Calculated properties

We ran HSE06 on CdCa2Cs3Br9 (space group P-3m1, No. 164) and found that its theoretical least direct gap is 4.74 eV and its theoretical band gap with spin-orbit coupling is 4.48 eV.

When VGaF6 (space group R-3, No. 148) is calculated with r²SCAN+U, the electrons per atom (filled shells, F 2p) is 5.6 and the band centre from the valence band top (filled shells, F 2p) is -4.63 eV.

We ran r2SCAN on FrTlS2O8 (space group R-3, No. 148) and found that its electrons per atom (filled shells, O 2p) is 4.9 and its band centre from the valence band top (filled shells, O 2p) is -2.59 eV.

We ran r²SCAN+rVV10 shifted to the HSE06 gap on nitronium nitrate (nitric anhydride) (space group P6_3/mmc, No. 194) and found that its refractive index at long wavelengths is 1.73, its electronic permittivity is 3.00, its refractive index at 589 nm is 1.77, its birefringence at long wavelengths is 0.163, its birefringence at 589 nm is 0.169 and its Abbe number is 22.

We ran r2SCAN on IrPd2Ga8 (space group C2/m) and found that its interband ε2 (0.5 eV) is 66, its interband ε2 (0.75 eV) is 55, its interband ε2 (1 eV) is 44, its interband ε2 (1.25 eV) is 35, its interband ε2 (1.5 eV) is 33 and its interband ε2 (2 eV) is 21.

We ran r2SCAN on TiLa3P5 (space group P6_3/mcm, No. 193) and found that its reflectance (450 nm) is 45 %, its reflectance (550 nm) is 43 %, its reflectance (633 nm) is 47 % and its reflectance (650 nm) is 47 %.

When Zr2Co5GaB2 (space group P4/mbm) is calculated with r2SCAN, the formation energy is -0.46 eV per atom.

We ran r²SCAN+U on Ti2UPaO8 (space group P1, No. 1) and found that its mean electron effective mass is 9.10 electron masses.

We ran r2SCAN on a Ti6CN2(001) slab (space group P4_2/mnm, No. 136) (outermost layer Ti2N, subsurface Ti2C) and found that its surface energy is 2.89 J/m².

When Rh7Co (space group Fm-3m, No. 225) is calculated with r2SCAN, the elastic constant (C11) is 380 GPa, the elastic constant (C12) is 212 GPa and the elastic constant (C44) is 188 GPa.

We ran r2SCAN on BaPt2P2 (space group P4/nmm) and found that its permittivity at 633 nm (ε1) is 0.75 and its permittivity at 633 nm (ε2) is 12.

We ran r²SCAN+rVV10 on AgLaSrSe3 (space group Pnma, No. 62) and found that its hole mass (along b) is 1.2 m_e, its hole mass (along c) is 1.3 m_e and its hole mass (along a) is 1.8 m_e.

We ran r²SCAN + spin-orbit coupling on p-type transport in ZnGeAsP (space group R3m, No. 160) (remark: The undoped crystal's own electrons and holes change the coefficient by 10 μV/K or more up to 10²⁰ per cm³ at 300 K, up to 10²⁰ at 600 K and up to 10²⁰ at 900 K, and the second set's often at heavier doping and lower temperature too. Those values, of which some even have their sign reversed, hang on the overlap, and on giving electrons and holes the same relaxation time. r2SCAN can close a real gap. HSE06 gives these bands a gap of 0.04 eV) and found that its highest power factor over relaxation time (300 K) is 7.7 ×10¹⁰ W/(m K² s), its highest power factor over relaxation time (600 K) is 22 ×10¹⁰ W/(m K² s) and its highest power factor over relaxation time (900 K) is 35 ×10¹⁰ W/(m K² s).

When CaScSi3O8(OH) (space group P-1) is calculated with r²SCAN shifted to the HSE06 gap, the refractive index at 589 nm (at 25° from c) is 1.65, the refractive index at 589 nm (at 28° from a) is 1.67 and the refractive index at 589 nm (at 13° from b) is 1.69.

When Zr4InBiN2 (space group P-6m2) is calculated with r2SCAN, the absorption of a small sphere in water (400 to 700 nm) is 16 μm²/μm³ and the absorption of a small sphere in water (700 to 1350 nm) is 5.1 μm²/μm³.

We ran HSE06 on MnCr2 (space group Cmcm, No. 63) and found that its density of states within about 0.2 eV of the Fermi level is 0.688 states/eV per atom.

When a PdCr4(103) slab (space group I4/mmm, No. 139) is calculated with r²SCAN+rVV10, the work function is 4.07 eV.

When Pt3In on Ge(001) is calculated with r2SCAN, the interface energy is -0.14 J/m².

We ran r2SCAN on FeCu2SiS4 (space group I-42m, No. 121) and found that its band centre from the valence band top (filled shells, S 3p) is -4.29 eV.

We ran r²SCAN+rVV10 on cadmium phosphorus triselenide (space group R-3, No. 148) (for T = 300 K) and found that its median speed (heat carriers along the worst direction) is 1.3 km/s and its median lifetime (heat carriers along the worst direction) is 46 ps.

When kyawthuite (bismuth antimonate) is calculated with r²SCAN+rVV10, the shear modulus is 70 GPa and the Young's modulus is 173 GPa.

We ran r²SCAN+rVV10 on a-Al–Ca–O–N (37 at.% Al, 9.3 at.% Ca, 31.7 at.% O and 22 at.% N) (remark: a learned potential made the glass) and found that its Cahill-Pohl minimum thermal conductivity at 300 K is 1.4 W/(m K), its Cahill-Pohl minimum thermal conductivity at high temperature is 1.8 W/(m K), its longitudinal speed of sound is 8.01 km/s and its transverse speed of sound is 4.47 km/s.

We ran r2SCAN on Ruddlesden–Popper Sr3Ti2O7 (space group I4/mmm) (no spin) and found that its formation energy is -3.40 eV per atom.

We ran r2SCAN on ZnPtMg (space group Cmcm, No. 63) and found that its reflectance (450 nm) is 56 %, its reflectance (550 nm) is 69 %, its reflectance (633 nm) is 76 % and its reflectance (650 nm) is 76 %.

We ran r²SCAN + spin-orbit coupling on holes in SrCu2GeS4 (space group P3221) and found that its highest power factor over relaxation time (300 K) is 4.7 ×10¹⁰ W/(m K² s), its highest power factor over relaxation time (600 K) is 10 ×10¹⁰ W/(m K² s) and its highest power factor over relaxation time (900 K) is 15 ×10¹⁰ W/(m K² s).

We ran MACE-MPA-0 (machine-learned potential) on CoCrMn14 (space group P4/mmm, No. 123) and found that its elastic constant C44 is 105.7 GPa, its Poisson's ratio (Hill average) is 0.307, its longitudinal speed of sound in a polycrystal is 4.756 km/s, its transverse speed of sound in a polycrystal is 2.509 km/s and its elastic Debye temperature is 372.7 K.

We ran r²SCAN+rVV10 with HSE06 band edges on the point defect Va_Sc in Sc2TeS2 (space group Immm, No. 71) (remark: further charges may be stable) and found that its zero phonon line (electron capture at charge -2) is 1.08 eV.

When Au2Mg (space group Cmcm, No. 63) is calculated with r2SCAN, the volume is 17.4 Å³ per atom.

We ran r²SCAN+rVV10 shifted to the HSE06 gap on Tb2CeK3S6 (space group C2/m, No. 12) and found that its refractive index at 589 nm (perpendicular to the ab plane) is 1.99, its refractive index at 589 nm (along a) is 2.10 and its refractive index at 589 nm (along b) is 2.10.

When Au2Pd7Mn2 (space group Imm2, No. 44) is calculated with r²SCAN + spin-orbit coupling, the magnetic anisotropy constant is 0.83 MJ/m³ and the magnetic anisotropy energy is 0.45 meV per magnetic atom.

When Ga2AgRbCl8 (space group P-3, No. 147) is calculated with r²SCAN+rVV10, the nearest neighbours (Ga–Cl) is 2.18 Å, the nearest neighbours (Ag–Cl) is 2.72 Å and the nearest neighbours (Rb–Cl) is 3.63 Å.

We ran DD-PBE0 on BiSO (space group I4/mmm, No. 139) and found that its theoretical smallest direct gap is 1.549 eV.